Simulation summary

NbMnNi<sub>2</sub> (space group P4/mmm, #123) | r²SCAN with spin–orbit coupling | magnetocrystalline anisotropy constant -0.46 MJ/m³ | spin magnetisation 0.42 T
Hf<sub>5</sub>Mn<sub>4</sub>Co (space group P4/mmm, #123) | r²SCAN with spin–orbit coupling | magnetocrystalline anisotropy constant 10.5 MJ/m³ | MCA energy 3.6 meV per magnetic atom | μ₀H_a 70 T | magnetic hardness parameter √(K/(μ₀M_s²)) 9.68 | upper bound on (BH)_max 28 kJ/m³ | spin magnetisation 0.37 T
γ-MnO<sub>2</sub> (space group C2/m, #12) | r²SCAN with spin–orbit coupling | magnetocrystalline anisotropy constant 0.29 MJ/m³ | MCA energy 0.052 meV per magnetic atom | spin magnetisation 0.40 T
BaAg<sub>2</sub>CrSe<sub>4</sub> (space group I222, #23) | r²SCAN with spin–orbit coupling | magnetocrystalline anisotropy constant 0.15 MJ/m³ | MCA energy 0.19 meV per magnetic atom | spin magnetisation 0.11 T
HfCr<sub>2</sub>Al<sub>4</sub> (space group I4/mmm, #139) | r²SCAN with spin–orbit coupling | magnetocrystalline anisotropy constant -2.02 MJ/m³ | MCA energy -0.69 meV per magnetic atom
Sc<sub>2</sub>MnPtC (space group P4/mmm, #123) | r²SCAN with spin–orbit coupling | magnetocrystalline anisotropy constant 0.44 MJ/m³ | MCA energy 0.21 meV per magnetic atom
Ni<sub>6</sub>ZnGa (space group P4/mmm, #123) | r²SCAN with spin–orbit coupling | magnetocrystalline anisotropy constant 0.039 MJ/m³ | MCA energy 0.0035 meV per magnetic atom | spin magnetisation 0.32 T
K<sub>2</sub>MnSn<sub>3</sub>O<sub>8</sub> (space group R3m, #160) | r²SCAN with spin–orbit coupling | magnetocrystalline anisotropy constant 0.018 MJ/m³ | MCA energy 0.025 meV per magnetic atom
TaNbMn<sub>4</sub> (space group P-3m1, #164) | r²SCAN with spin–orbit coupling | magnetocrystalline anisotropy constant 2.94 MJ/m³ | MCA energy 0.40 meV per magnetic atom
ZrCo<sub>2</sub>Ga<sub>5</sub> (space group I4/mmm, #139) | r²SCAN with spin–orbit coupling | magnetocrystalline anisotropy constant -0.17 MJ/m³ | MCA energy -0.062 meV per magnetic atom | spin magnetisation 0.08 T
Fe<sub>5</sub>IrPt<sub>2</sub> (space group I4/mmm, #139) | r²SCAN with spin–orbit coupling | magnetocrystalline anisotropy constant 10.5 MJ/m³ | MCA energy 1.4 meV per magnetic atom | μ₀H_a 14 T | magnetic hardness parameter √(K/(μ₀M_s²)) 1.95 | upper bound on (BH)_max 691 kJ/m³ | spin magnetisation 1.86 T
HfMn<sub>2</sub> (space group P6<sub>3</sub>/mmc, #194) | r²SCAN with spin–orbit coupling | magnetocrystalline anisotropy constant 1.09 MJ/m³ | MCA energy 0.16 meV per magnetic atom
Mg<sub>2</sub>MnMoO<sub>6</sub> (space group P1, #1) | r²SCAN with spin–orbit coupling | magnetocrystalline anisotropy constant 0.31 MJ/m³ | MCA energy 0.10 meV per magnetic atom | μ₀H_a 1.4 T | magnetic hardness parameter √(K/(μ₀M_s²)) 1.12 | upper bound on (BH)_max 61 kJ/m³ | spin magnetisation 0.55 T
Mo<sub>2</sub>CoNi<sub>6</sub> (space group C2/m, #12) | r²SCAN with spin–orbit coupling | magnetocrystalline anisotropy constant 0.25 MJ/m³
Cr<sub>2</sub>Ni<sub>5</sub>Rh<sub>2</sub> (space group C2/m, #12) | r²SCAN with spin–orbit coupling | magnetocrystalline anisotropy constant 0.67 MJ/m³ | MCA energy 0.22 meV per magnetic atom
Hg2MnTe3 (space group P3m1) | r²SCAN with spin–orbit coupling | magnetocrystalline anisotropy constant 0.15 MJ/m³ | MCA energy 0.19 meV per magnetic atom
BaMnPF (space group P4/nmm, #129) | r²SCAN with spin–orbit coupling | magnetocrystalline anisotropy constant 0.28 MJ/m³ | MCA energy 0.15 meV per magnetic atom
MnPd<sub>4</sub>Au (space group C2/m, #12) | r²SCAN with spin–orbit coupling | magnetocrystalline anisotropy constant 0.023 MJ/m³ | MCA energy 0.013 meV per magnetic atom
SrBiRuO<sub>6</sub> (space group P-31c, #163) | r²SCAN with spin–orbit coupling | magnetocrystalline anisotropy constant 1.44 MJ/m³ | MCA energy 1.2 meV per magnetic atom
Sc3CrRu4 (space group P4/mmm) | r²SCAN with spin–orbit coupling | magnetocrystalline anisotropy constant 0.16 MJ/m³
V<sub>5</sub>Fe<sub>6</sub>Ga (space group Immm, #71) | r²SCAN with spin–orbit coupling | magnetocrystalline anisotropy constant 0.21 MJ/m³ | MCA energy 0.018 meV per magnetic atom | μ₀H_a 1.1 T | magnetic hardness parameter √(K/(μ₀M_s²)) 1.08 | upper bound on (BH)_max 46 kJ/m³ | spin magnetisation 0.48 T
TiMn<sub>3</sub>Ir<sub>2</sub>Al<sub>2</sub> (space group P-4m2, #115) | r²SCAN with spin–orbit coupling | magnetocrystalline anisotropy constant -5.86 MJ/m³ | MCA energy -1.4 meV per magnetic atom
Co5Ni (space group Amm2) | r²SCAN with spin–orbit coupling | magnetocrystalline anisotropy constant 0.73 MJ/m³ | MCA energy 0.049 meV per magnetic atom | magnetic hardness parameter √(K/(μ₀M_s²)) 0.55 | upper bound on (BH)_max 607 kJ/m³ | spin magnetisation 1.75 T
Sr3Mn2TiO9 (space group P-3m1) | r²SCAN with spin–orbit coupling | magnetocrystalline anisotropy constant -0.026 MJ/m³ | MCA energy -0.013 meV per magnetic atom